Computed values

Crystal	Symmetry	Method	Result
NbPtGe	Pnma	DFT (r2SCAN)	unit-cell volume (Z = 4) 192.4 Å³
ordered IrAl0.5In0.5	P-3m1, #164	DFT (r2SCAN)	unit-cell volume 183.2 Å³; number of atoms in the cell 12; volume per atom 15.27 Å³
La3Lu3Bi2O6	Cm	hybrid DFT (HSE06)	unit-cell volume (Z = 2) 559.1 Å³
CsLi2ScBr6	R-3, #148	r2SCAN+D3(BJ)	unit-cell volume (hexagonal axes, 30 atoms) 1006 Å³; volume per atom 33.54 Å³
Mg7Al22O40	Cm, #8	DFT (r2SCAN)	unit-cell volume (138 atoms) 1296 Å³
Zr2CrH6	I4/mmm	DFT (r2SCAN)	unit-cell volume 152.3 Å³; number of formula units Z 2
HfIrPt	Pnma	DFT (r2SCAN)	unit-cell volume 196.7 Å³; number of atoms in the cell 12
HfTe4	P2_1/m, #11	r2SCAN+rVV10	unit-cell volume 331.8 Å³; number of formula units Z 2; volume per atom 33.18 Å³